Computed values

Calculations on AuYS<sub>2</sub> (space group No. 166) with DFT-r2SCAN yield a volume of the conventional unit cell (hexagonal axes, 12 atoms) of 320.2 Å³.
With DFT-PBEsol, we obtain for Ba2LaBiO6 (space group C2/m) a volume of the conventional unit cell (Z = 2) of 334.9 Å³ and a volume per atom of 16.74 Å³.
With MACE-MPA-0+D3(BJ) (machine-learned potential), we obtain for Sr2ZrSnO6 (space group C2/m) a volume of the unit cell (Z = 2) of 275.6 Å³ and a volume per atom of 13.78 Å³.
Calculations on ZnHgS<sub>2</sub> (space group No. 26) with DFT-PBEsol yield a unit cell volume of 176.3 Å³ and a number of formula units Z of 2.
Calculations on CrF4 (space group I41md) with r²SCAN+U yield a unit cell volume of 239.0 Å³, a number of formula units Z of 4 and a volume per atom of 11.95 Å³.
Calculations on GaNi<sub>4</sub>Sc (space group No. 216) with DFT-PBEsol yield a unit cell volume (24 atoms) of 297.9 Å³.
With DFT-r2SCAN, we obtain for IrAgS<sub>2</sub> (space group No. 166) a cell volume V (hexagonal axes, Z = 3) of 235.3 Å³.
Calculations on GaInO<sub>3</sub> (space group No. 36) with HSE06+D3 yield a volume of the unit cell (20 atoms) of 254.0 Å³.
Calculations on 2H-SiGe with DFT-PBE yield a unit cell volume of 88.29 Å³ and a number of formula units Z of 2.
With r²SCAN+D3, we obtain for WTe2 (space group Pmn21) a volume of the unit cell (Z = 4) of 313.2 Å³ and a volume per atom of 26.10 Å³.
Calculations on AlTi<sub>2</sub>C (space group No. 160) with PET-OMat-S (machine-learned potential) yield a conventional cell volume (hexagonal axes) of 167.8 Å³ and a number of formula units Z of 3.
With PET-OMat-S (machine-learned potential), we obtain for Al<sub>3</sub>AgCo (space group No. 156) a volume of the conventional unit cell (Z = 1) of 78.00 Å³.
With PET-OMAD-S (machine-learned potential), we obtain for BeSiSb<sub>2</sub> (space group No. 122) a unit cell volume of 386.1 Å³ and a number of atoms in the cell of 16.
With PET-OMAD-S (machine-learned potential), we obtain for MgSiN2 (space group P3m1) a volume of the conventional unit cell (Z = 1) of 43.56 Å³.
Calculations on Al<sub>20</sub>Cr<sub>2</sub>Pr (space group No. 227) with DFT-r2SCAN yield a unit-cell volume (184 atoms) of 2997 Å³.
Calculations on CoTc<sub>3</sub> (space group No. 194) with DFT-r2SCAN yield a unit cell volume of 105.2 Å³, a number of formula units Z of 2 and a volume per atom of 13.15 Å³.
Calculations on Rh<sub>3</sub>TaB (space group No. 221) with DFT-r2SCAN yield a cell volume of 67.44 Å³, a number of atoms in the cell of 5 and a volume per atom of 13.49 Å³.
Calculations on C<sub>10</sub>H<sub>10</sub>F<sub>2</sub>CdN<sub>6</sub>O<sub>2</sub> (space group No. 2) with rVV10 yield a unit cell volume (Z = 1) of 297.7 Å³.
Calculations on Zn<sub>5</sub>Hf<sub>3</sub> (space group No. 63) with DFT-r2SCAN yield a conventional cell volume (32 atoms) of 538.2 Å³.
With r²SCAN+SOC, we obtain for MgZrRh (space group P4/nmm) a cell volume (Z = 2) of 109.2 Å³.
Calculations on TaGe (space group Fdd2) with r²SCAN+SOC yield a cell volume (Z = 8) of 284.6 Å³.
Calculations on HgCd<sub>2</sub>SeTe<sub>2</sub> (space group No. 8) with DFT-PBEsol yield a unit-cell volume (12 atoms) of 386.2 Å³.
With mBEEF, we obtain for TaSr<sub>2</sub>RbO<sub>5</sub> (space group No. 71) a unit cell volume (18 atoms) of 293.0 Å³.
Calculations on TiZnCu<sub>2</sub>S<sub>4</sub> (space group No. 121) with N12 yield a cell volume of 295.1 Å³, a number of formula units Z of 2 and a volume per atom of 18.44 Å³.
Calculations on TiWN2 (space group P63/mmc) with DFT-r2SCAN yield a unit cell volume (8 atoms) of 78.32 Å³.
Calculations on IrPtCu6 (space group P4/mmm) with PET-MAD-S 1.6 (machine-learned potential) yield a unit-cell volume of 99.01 Å³ and a number of atoms in the cell of 8.
Calculations on GaAl<sub>3</sub>S<sub>2</sub>Se<sub>4</sub> (space group No. 1) with PET-MAD-S 1.6 (machine-learned potential) yield a unit cell volume of 243.0 Å³ and a number of atoms in the cell of 10.
Calculations on WCrCl<sub>6</sub> (space group No. 10) with r²SCAN+U+rVV10 yield a unit cell volume of 374.7 Å³, a number of atoms in the cell of 16 and a volume per atom of 23.42 Å³.
Calculations on Sc3ZnN (space group R-3c) with DFT-r2SCAN yield a unit cell volume (hexagonal axes, Z = 6) of 501.9 Å³ and a volume per atom of 16.73 Å³.
Calculations on ZnCuCa<sub>2</sub> (space group No. 160) with r²SCAN+D3(BJ) yield a unit cell volume (hexagonal axes, 12 atoms) of 323.7 Å³ and a volume per atom of 26.97 Å³.
Calculations on Ti3Cu4Ga2 (space group P-62m) with vdW-DF3-opt1 yield a unit cell volume of 125.3 Å³ and a number of atoms in the cell of 9.
Calculations on ZnBeTeS (space group No. 8) with DFT-r2SCAN yield a volume of the conventional unit cell of 333.0 Å³ and a number of formula units Z of 4.